Calculated properties

r²SCAN+rVV10 gives Rb<sub>3</sub>Mg<sub>2</sub>PbBi<sub>3</sub> (Pmmn) a total spin moment of 0.00 μB per formula unit.

optB88-vdW predicts that TiV<sub>2</sub>NbO<sub>8</sub> (Immm) (remark: another spin order may be lower) has a magnetic moment of 3.00 μB per formula unit.

OFR2 gives Ta<sub>2</sub>CrS<sub>5</sub>Se (Cm) a magnetic moment of 2.00 μB/formula unit.

HSE06 hybrid DFT gives TiRu6Ge6 (P6/mmm) (remark: another spin order may be lower) a total magnetic moment of 4.40 μB per formula unit.

LDA (VWN) gives VTi<sub>2</sub> (Fd-3m) a total spin moment of 0.00 μB per formula unit.

HSE06 hybrid DFT predicts that NbSbO<sub>5</sub> (Cmcm) has a net moment per formula unit of 0.00 μB.

r2SCAN meta-GGA predicts that U<sub>2</sub>WOs<sub>2</sub> (Cmcm) has a magnetic moment per formula unit of 0.00 μB.

r²SCAN+rVV10 gives Heusler Ni<sub>2</sub>TaAl a net moment per formula unit of 0.00 μB.

MN15-L gives SrPdFeAs2 (F222) a net magnetic moment of 0.00 μB per formula unit.

r²SCAN+rVV10 predicts that Pd2P3S (C2/c) has a magnetic moment of 0.00 μB/formula unit.

DFT (PBEsol) gives MnBiS<sub>2</sub>Br (C2/m) (remark: not the ground state) a magnetic moment of 5.0 μB per formula unit.

r2SCAN meta-GGA gives NbCr<sub>2</sub>Mn<sub>3</sub>Ru<sub>6</sub> (C2/m) (remark: another spin order may be lower) a total magnetic moment of 14.57 μB per formula unit.